With r2SCAN with spin–orbit coupling, we obtain for electrons in the conduction band of K2PtTe2 in Immm (remark: The undoped crystal's own electrons and holes change the coefficient by 10 μV/K or more up to 10¹⁸ per cm³ at 900 K, and the second set's often at heavier doping and lower temperature too. Those values hang on the gap, and on giving electrons and holes the same relaxation time. r2SCAN usually makes a gap too narrow. HSE06 gives these bands a gap of 1.39 eV) a peak thermoelectric power factor per relaxation time at 300 K of 23 ×10¹⁰ W/(m K² s), a peak thermoelectric power factor per relaxation time at 600 K of 45 ×10¹⁰ W/(m K² s) and a peak thermoelectric power factor per relaxation time at 900 K of 66 ×10¹⁰ W/(m K² s).
Calculations on electrons in Sr4SnS5 in I4 with r2SCAN with spin–orbit coupling yield a (S²σ/τ)_max at T = 300 K subject to abs(S) ≥ 100 μV/K of 11 ×10¹⁰ W/(m K² s).
Calculations on hole carriers in KAsO2 in Pbcm with HSE06 with spin–orbit coupling (remark: The holes are so heavy that they may hop rather than move in bands, which the calculation assumes) yield a peak thermoelectric power factor per relaxation time at 300 K of 15 ×10¹⁰ W/(m K² s), a peak thermoelectric power factor per relaxation time at 600 K of 20 ×10¹⁰ W/(m K² s) and a peak thermoelectric power factor per relaxation time at 900 K of 20 ×10¹⁰ W/(m K² s).
With HSE06 with spin–orbit coupling, we obtain for hole carriers in GaZr2(PO4)3 in R-3c (remark: The holes are so heavy that they may hop rather than move in bands, which the calculation assumes) a peak thermoelectric power factor per relaxation time at 300 K of 4.5 ×10¹⁰ W/(m K² s), a peak thermoelectric power factor per relaxation time at 600 K of 3.1 ×10¹⁰ W/(m K² s) and a peak thermoelectric power factor per relaxation time at 900 K of 2.3 ×10¹⁰ W/(m K² s).
Calculations on hole carriers in RbCd(CO3)F in P-6c2 with r2SCAN with spin–orbit coupling (remark: The holes are so heavy that they may hop rather than move in bands, which the calculation assumes) yield a peak thermoelectric power factor per relaxation time at 300 K of 23 ×10¹⁰ W/(m K² s), a peak thermoelectric power factor per relaxation time at 600 K of 24 ×10¹⁰ W/(m K² s) and a peak thermoelectric power factor per relaxation time at 900 K of 22 ×10¹⁰ W/(m K² s).
Calculations on electrons in the conduction band of SrZrWO6 in P-31c with r2SCAN with spin–orbit coupling (remark: The electrons are so heavy that they may hop rather than move in bands, which the calculation assumes) yield a peak thermoelectric power factor per relaxation time at 300 K of 5.4 ×10¹⁰ W/(m K² s), a peak thermoelectric power factor per relaxation time at 600 K of 6.0 ×10¹⁰ W/(m K² s) and a peak thermoelectric power factor per relaxation time at 900 K of 5.8 ×10¹⁰ W/(m K² s).
Calculations on hole carriers in Ag3In(PO4)2 in C2/m with r2SCAN with spin–orbit coupling yield a peak thermoelectric power factor per relaxation time at 300 K of 11 ×10¹⁰ W/(m K² s), a peak thermoelectric power factor per relaxation time at 600 K of 12 ×10¹⁰ W/(m K² s) and a peak thermoelectric power factor per relaxation time at 900 K of 10 ×10¹⁰ W/(m K² s).
Calculations on hole carriers in BaGa2Se4 in Cccm with HSE06 with spin–orbit coupling yield a peak thermoelectric power factor per relaxation time at 300 K of 8.7 ×10¹⁰ W/(m K² s), a peak thermoelectric power factor per relaxation time at 600 K of 23 ×10¹⁰ W/(m K² s) and a peak thermoelectric power factor per relaxation time at 900 K of 34 ×10¹⁰ W/(m K² s).